α-quartz-type gallium(III) arsenate [P3121] / r2SCAN+rVV10 / formation energy per atom -1.69 eV/atom [experiment: formation enthalpy = -240.6 kcal/mol (298 K)]
Ge2ON2 [Cmc21] / r2SCAN meta-GGA / F_vib(50 K) 86 meV per atom / F_vib(100 K) 85 meV per atom / F_vib(200 K) 78 meV per atom / F_vib(298 K) 64 meV per atom / F_vib(600 K) -9 meV per atom / F_vib(1000 K) -158 meV per atom
Ir4NiCu5 [P3m1] / r2SCAN meta-GGA / electronic density of states near the Fermi level (within about 0.2 eV) 0.774 states/eV per atom / spin polarization around the Fermi energy -4.99 % / largest single-site spin moment (m_max) 0.785 Bohr magnetons
Sc2TeS2 [Immm], electrons / r2SCAN + spin-orbit coupling (remark: The undoped crystal's own electrons and holes change the coefficient by 10 μV/K or more up to 10¹⁸ per cm³ at 900 K, and the second set's often at heavier doping and lower temperature too. Those values hang on the gap, and on giving electrons and holes the same relaxation time. r2SCAN usually makes a gap too narrow. HSE06 gives these bands a gap of 1.43 eV) / peak relaxation-time-normalized power factor at 300 K 9.2 ×10¹⁰ W/(m K² s) / peak relaxation-time-normalized power factor at 600 K 28 ×10¹⁰ W/(m K² s) / peak relaxation-time-normalized power factor at 900 K 52 ×10¹⁰ W/(m K² s)